zinc-blende CdTe (F-43m) by hybrid DFT (HSE06) -> ΔH_f -0.59 eV/atom; vs experimental value: formation enthalpy -24.33 kcal/mol (ZnS type, 298 K)
Pd5Te4 (C2) by r2SCAN+rVV10 -> ΔH_f -0.32 eV/atom
MgZn5S3Se3 (P3m1) by OFR2 -> ΔH_f -0.92 eV/atom
rock salt rubidium iodide by optB88-vdW -> ΔH_f -1.59 eV/atom; vs experimental value: formation enthalpy -334 kJ/mol (cubic, 298 K)
Ti3Rh2Pd3 (P-62m) by DFT (r2SCAN) -> ΔH_f -0.67 eV/atom
K4Y3USe8 (R-3m) by r2SCAN+rVV10 -> ΔH_f -1.95 eV/atom
Co2NiPt (Pmma) by DFT (r2SCAN) -> ΔH_f -0.07 eV/atom
Nb2Se5 (C2/m) by r2SCAN+rVV10 -> ΔH_f -0.82 eV/atom
Rb2Hg2SnBr8 (C2/m) by r2SCAN+rVV10 -> ΔH_f -1.04 eV/atom
half-Heusler ZrNiSn (F-43m) by r2SCANh -> ΔH_f -0.80 eV/atom
Pb2Hg3SSe4 (R3m) by MACE-MPA-0 (machine-learned potential) -> ΔH_f -0.32 eV/atom
Mn2NiAl3 (P4/mmm) by MACE-MPA-0 (machine-learned potential) -> ΔH_f -0.42 eV/atom
La2TiAu4O2 (I4/mmm) by DFT (r2SCAN) -> ΔH_f -1.64 eV/atom
Ca3Ir2Zn3 (Pnma) by DFT (r2SCAN) -> ΔH_f -0.44 eV/atom
MgHg2SSe2 (P3m1) by LAK (remark: doubtful: it includes the strain energy of another functional's geometry) -> ΔH_f -0.32 eV/atom
CuPtCl4 (C2/c) by r2SCAN+U+rVV10 -> ΔH_f -0.59 eV/atom
Sc4TiAl (Cmmm) by DFT (r2SCAN) -> ΔH_f -0.12 eV/atom
Ag2Nb3TeS6 (Amm2) by DFT (r2SCAN) -> ΔH_f -0.97 eV/atom
Ca3Ga2Sb4 (C2/c) by r2SCAN+rVV10 -> ΔH_f -0.77 eV/atom
Ca3Rh2Ge4 (C2/m) by DFT (r2SCAN) -> ΔH_f -0.76 eV/atom
Rb2LiPuBr5 (Cmc21) by r2SCAN+rVV10 -> ΔH_f -1.87 eV/atom
YbFe2O4 (R-3m) by DFT (r2SCAN) -> ΔH_f -2.24 eV/atom
LaPd3Zn9 (C2/m) by DFT (r2SCAN) -> ΔH_f -0.40 eV/atom
Ba3CeMnS6 (R-3c) by r2SCAN+rVV10 -> ΔH_f -2.16 eV/atom
ErCoSn (Pnma) by DFT (r2SCAN) -> ΔH_f -0.50 eV/atom
MgHg3Se4 (Pc) by DFT (r2SCAN) -> ΔH_f -0.54 eV/atom
CsInO (P3121) by r2SCAN+rVV10 -> ΔH_f -1.22 eV/atom
Bi3(TeO6)(BO3) (P63) by DFT (r2SCAN) -> ΔH_f -1.56 eV/atom
In4B2N4AsP (Cm) by r2SCAN+D3(BJ)-ATM -> ΔH_f -0.21 eV/atom
calcium fluorotitanate (CaTiF6) (Fm-3m) by DFT (r2SCAN) -> ΔH_f -3.92 eV/atom
Li2BaMg(PO4)2 (P-3) by DFT (r2SCAN) -> ΔH_f -2.85 eV/atom
In3Ga2P3Sb2 (R3m) by r2SCAN+D3(BJ)+SOC (remark: doubtful: it includes the strain energy of another functional's geometry) -> ΔH_f -0.22 eV/atom